Simulation summary

Ba6HfO8 (Fm-3m) by PBEsol -> conventional cell volume 1212 Å³, number of formula units Z 4, volume per atom 20.20 Å³
Ti2Ru (P4/mmm, tetragonal) by r2SCAN -> conventional cell volume 91.76 Å³, number of atoms in the cell 6, volume per atom 15.29 Å³
Mn3Ni3SbAs2 (P3m1) by r2SCAN -> conventional cell volume 139.3 Å³, number of formula units Z 1, volume per atom 15.48 Å³
CaAuIn2 (Cmcm, orthorhombic) by r2SCAN -> conventional cell volume 378.1 Å³, number of formula units Z 4
Cd2Si (Fm-3m, cubic) by r2SCAN -> conventional cell volume (Z = 4) 264.7 Å³
HfMoN2 (P-6m2, hexagonal) by SevenNet-0 (machine-learned potential) -> conventional cell volume 42.34 Å³, number of formula units Z 1, volume per atom 10.59 Å³
Ti4IrPd (P4/mmm, tetragonal) by r2SCAN -> conventional cell volume (6 atoms) 93.54 Å³
LaY5C3Se3 (Cm, monoclinic) by PET-OMat-S (machine-learned potential) -> conventional cell volume 503.5 Å³, number of formula units Z 2
HgZnSeTe (R3m, rhombohedral) by RPBE -> conventional cell volume (hexagonal axes) 374.8 Å³, number of formula units Z 3
BIBO (BiB3O6) by r2SCANh -> conventional cell volume (20 atoms) 226.2 Å³
NbW2MoB4 (Amm2) by r2SCAN -> conventional cell volume 169.1 Å³, number of formula units Z 2
TaWGe2Si2 (Amm2, orthorhombic) by r2SCAN -> conventional cell volume (Z = 2) 176.9 Å³